Formula  Space group  System  Theory  Remark  Result
SrPdCd2  Cmcm  -  r²SCAN  -  EPC constant λ 0.43; share of the total EPC constant due to the three lowest-frequency phonon branches 29 %; superconducting T_c 0.26 K; superconducting critical temperature T_c (anisotropic calculation) 0.30 K; McMillan superconducting critical temperature 0.31 K; superconducting transition temperature from the Allen–Dynes formula 0.31 K
Y2Pt3Zn  P63/mmc  -  r²SCAN  -  perceptual lightness L* 78; a* value -2; b* -1; CIELAB chroma C* 2
Ta2NbWB4  Amm2  -  r²SCAN  -  density of states at the Fermi level 0.27 per eV per atom
CaY2Ru  P4/mmm  -  rMS-RPBEl  doubtful  mean Fermi speed 2.890 10⁵ m/s
La4N2S3  C2/c  at 600 K  r²SCAN  -  median heat-carrier MFP 12 nm; κ-weighted median phonon speed 2.6 km s⁻¹; median phonon scattering time for heat-carrying modes 3.9 ps
Sr3PdSi2  P21/c  -  r²SCAN shifted to the HSE06 gap  -  long-wavelength index of refraction 4.86; high-frequency dielectric constant 23.6; refractive index n (λ = 589 nm) 3.08; double refraction at long wavelengths 1.472; birefringence at 589 nm 0.471; direct absorption onset at α = 1 μm⁻¹ 0.36 eV
TaRuB  Pbam  -  r²SCAN  -  5d-projected local density of states at the Fermi level per eV per tantalum atom 0.64; 4d-projected local density of states at the Fermi level per eV per ruthenium atom 0.70; 2p-projected local density of states at the Fermi level per eV per boron atom 0.11
BaHg2  Imma  mercury-site gallium (Ga_Hg), 1 in 16  r²SCAN  -  lattice parameter a 5.158 Å; lattice parameter b 8.187 Å; c lattice constant 8.872 Å; average bond length at the dopant site (10 nearest neighbors) 3.362 Å; ΔV/V (per-atom volumes) -0.856 %
NiN2Se2  C2/m  -  r²SCAN + spin-orbit coupling  The undoped crystal's own electrons and holes change the coefficient by 10 μV/K or more up to 10²⁰ per cm³ at 300 K, up to 10²⁰ at 600 K and up to 10²⁰ at 900 K, and the second set's often at heavier doping and lower temperature too. Those values, of which some even have their sign reversed, hang on the gap, and on giving electrons and holes the same relaxation time. r2SCAN usually makes a gap too narrow. HSE06 gives these bands a gap of 0.30 eV  intrinsic Seebeck coefficient along the direction of highest electrical conductivity at room temperature -36 μV/K; intrinsic Seebeck coefficient along the direction of highest electrical conductivity at 600 K -68 μV/K; intrinsic Seebeck coefficient along the direction of highest electrical conductivity at 900 K -78 μV/K; intrinsic S at room temperature along the principal axis with the second-largest σ -56 μV/K; intrinsic S at T = 600 K along the principal axis with the second-largest σ -80 μV/K; intrinsic S at T = 900 K along the principal axis with the second-largest σ -85 μV/K
CsAc2PtO5  P4/mbm  -  r²SCAN  -  occupation n_5f per Ac atom 0.4; Ac 5f-band center vs. VBM (occupied states) -2.24 eV; occupation n_2p per O atom 4.8; O 2p-band center vs. VBM (occupied states) -2.37 eV
La2Pd3Ga4Al  P-4m2  -  r²SCAN  -  imaginary part of the interband dielectric function at 0.5 eV 85; imaginary part of the interband dielectric function at 0.75 eV 47; imaginary part of the interband dielectric function at 1 eV 31; imaginary part of the interband dielectric function at 1.25 eV 28; imaginary part of the interband dielectric function at 1.5 eV 19; imaginary part of the interband dielectric function at 2 eV 16
Ho6CoBi2  P-62m  -  r²SCAN+rVV10  -  density of states at the Fermi level 0.54 per eV per atom
MgAg2SiTe3S  P1  -  HSE  -  V/N 28.7 Å³ per atom
Ti3MnPt12  P4/mmm  -  r²SCAN  -  occupation n_3d per Ti atom 2.7; occupied Ti 3d band center relative to the Fermi level -3.17 eV; occupation n_3d per Mn atom 5.4; occupied Mn 3d band center relative to the Fermi level -2.87 eV; occupation n_5d per Pt atom 8.9; occupied Pt 5d band center relative to the Fermi level -3.79 eV
HfOSCl6  P21/c  -  r²SCAN+rVV10  -  formation energy per atom -1.53 eV/atom
Pd8AuP2  C2/m  -  r²SCAN  -  shortest Pd–P bond length 2.33 Å; shortest Pd–Au bond length 2.70 Å
Sc3IrGa2Al3  P-62m  -  PET-OMat-S (machine-learned potential)  -  C44 87.60 GPa; Poisson's ratio ν_H in the Hill approximation 0.222; longitudinal wave velocity of the polycrystalline aggregate 5.768 km s⁻¹; isotropic aggregate V_S 3.450 km s⁻¹; θ_D from elastic constants 435.0 K
CaCo6P4  P-6m2  -  r²SCAN  -  occupation n_3d per Co atom 8.0; occupied Co 3d band center relative to the Fermi level -2.20 eV; occupation n_3p per P atom 3.8; occupied P 3p band center relative to the Fermi level -5.21 eV
Ta3O8  Pmma  -  r²SCAN  -  occupation n_5d per Ta atom 2.2; occupied Ta 5d band center relative to the Fermi level -3.74 eV; occupation n_2p per O atom 4.8; occupied O 2p band center relative to the Fermi level -2.43 eV
SrCa2O3  P-3m1  interstitial H  HSE  -  (-1/+1) defect level above the top of the valence band 3.55 eV; (-1/+1) defect level below the bottom of the conduction band 1.45 eV
Be3Sb2P4  P21/m  -  r²SCAN+rVV10  -  net spin moment 0.00 μB per atom
rutile SnO2  P42/mnm  tin-site tantalum (Ta_Sn)  HSE  -  net spin moment at charge +1 0 μ_B
La2YS3  I4/mmm  -  r²SCAN  -  shortest Y–S bond length 2.76 Å; shortest La–S bond length 2.90 Å
Sr2CoReO6  R-3  -  HSE  -  calculated E_g (direct) 1.27 eV